Simulation summary

When NaTeTl in Pnma is calculated with the study of doping limits (r2SCAN+rVV10, against HSE06's band edges), the p-type pinning energy relative to the VBM is -0.11 eV and the upper limit of the Fermi level under n-type doping, measured down from the CBM is 0.046 eV.

When Au2O6Zn3 in Cccm is calculated with the study of doping limits (r2SCAN, against HSE06's band edges), the p-type pinning energy relative to the VBM is 1.29 eV and the upper limit of the Fermi level under n-type doping, measured down from the CBM is 0.13 eV.

We ran the study of doping limits (r2SCAN+rVV10, against HSE06's band edges) on BeGeP2 in I-42d and found that its p-type pinning energy relative to the VBM is -0.17 eV and its upper limit of the Fermi level under n-type doping, measured down from the CBM is -0.21 eV.

When sulvanite-type Cu3VTe4 in P-43m is calculated with the study of doping limits (r2SCAN, against HSE06's band edges), the p-type pinning energy relative to the VBM is -0.31 eV and the upper limit of the Fermi level under n-type doping, measured down from the CBM is -0.15 eV.

We ran the study of doping limits (r2SCAN+rVV10, against HSE06's band edges) on PtS2 in R-3m and found that its p-type pinning energy relative to the VBM is -0.67 eV and its upper limit of the Fermi level under n-type doping, measured down from the CBM is -0.68 eV.